tetragonal Ir3RhSi4Zr2 [P-4m2]; DFT-r2SCAN; volume of the conventional unit cell 156.8 Å³; number of formula units Z 1